First-principles data

With r²SCAN, we obtain for Sn3SiCGe3 (space group #38) a cell volume V (Z = 2) of 381.1 Å³.
With PET-OMat-S (machine-learned potential), we obtain for Ti4PtCu (space group P4/mmm) a conventional cell volume of 94.87 Å³ and a number of formula units Z of 1.
With r²SCAN, we obtain for Hf2InN (space group P63/mmc) a volume of the unit cell (Z = 2) of 133.9 Å³ and a volume per atom of 16.74 Å³.
Calculations on Hf3GeO8 (space group #71) with optB88-vdW yield a unit cell volume of 284.2 Å³ and a number of formula units Z of 2.
Calculations on La2O2(O2) (space group #12) with HSE06 yield a cell volume of 184.8 Å³ and a number of formula units Z of 2.
With HSE06, we obtain for Y6GeTe3Se2 (space group #12) a unit cell volume (24 atoms) of 640.4 Å³.
Calculations on LuAl2GaN4 (lutetium aluminum gallium nitride) (space group #25) with r²SCAN yield a unit-cell volume (8 atoms) of 96.37 Å³ and a volume per atom of 12.05 Å³.
With r2SCAN+U, we obtain for AgMgCo2F8 (silver magnesium cobalt fluoride) (space group #38) a volume of the unit cell of 292.1 Å³ and a number of formula units Z of 2.
Calculations on Mg6Hg4SeSTe8 (space group Pm) with PET-OMAD-S (machine-learned potential) yield a unit cell volume of 639.8 Å³ and a number of atoms in the cell of 20.
Calculations on Mn2Hg5Ga intermetallic (space group #55) with HSE06 (remark: not the ground state) yield a volume of the conventional unit cell of 354.1 Å³ and a number of atoms in the cell of 16.
With MACE-MPA-0 (machine-learned potential), we obtain for L12 NbCo3 a unit-cell volume of 48.65 Å³ and a number of atoms in the cell of 4.
With r2SCAN+D3, we obtain for almandine garnet Fe3Al2Si3O12 (remark: D3 may have made this false) a unit cell volume (160 atoms) of 1510 Å³.
With r2SCAN+U, we obtain for Cs3Fe5O12 (cesium iron oxide) (space group #6) a cell volume (20 atoms) of 314.6 Å³.
Calculations on Hf3Zr3GeSi2 (space group #189) with PET-OMat-S (machine-learned potential) yield a volume of the unit cell of 176.2 Å³ and a number of atoms in the cell of 9.
Calculations on InCuS (indium copper sulfide) (space group #166) with GGA-PBEsol yield a unit cell volume (hexagonal axes) of 779.0 Å³ and a number of formula units Z of 12.
Calculations on InGa2Zn intermetallic (space group #166) with PET-MAD-S 1.6 (machine-learned potential) yield a unit cell volume (hexagonal axes, 12 atoms) of 234.9 Å³.